DFT results

PBEsol+DMFT predicts that hexagonal PdAlO2 (P63/mmc) has an electronic specific-heat coefficient γ of 1.404 mJ/(mol K²).
PBEsol+DMFT gives trigonal V6Sn2O (P-3m1) an electronic specific-heat coefficient γ of 17.370 mJ/(mol K²).
PBEsol+DMFT predicts that the (101) surface of tetragonal VCo4Al5 (P4/mmm) (8.3-Å-thick slab) has an electronic specific-heat coefficient γ of 60.69 mJ/(mol K²).
PBEsol+DMFT predicts that the (101) surface of FeCo2Al3 (P4/mmm) (10.7 Å film) has an electronic specific-heat coefficient γ of 34.752 mJ/(mol K²).
PBEsol+DMFT gives a (001) film of ErTiGe (about 8 Å thick) an electronic specific-heat coefficient γ of 7.287 mJ/(mol K²).
PBEsol+DMFT gives orthorhombic Al2TaNbS8 (Immm) an electronic specific-heat coefficient γ of 3.58 mJ/(mol K²).
PBEsol+DMFT predicts that HfPtNiIn (F-43m) has an electronic specific-heat coefficient γ of 7.452 mJ/(mol K²).
PBEsol+DMFT gives the (101) surface of tetragonal Ba3Ni2O6 (I4/mmm) (3.8-Å-thick slab) an electronic specific-heat coefficient γ of 79.84 mJ/(mol K²).